r²SCAN+rVV10 gives F-43m BeTe(110) on I-42d AgInS2(110), fit 2 a separation work of 0.41 J/m², a shortest interatomic distance across the interface of 2.04 Å and a dipole at the interface of -0.55 eV.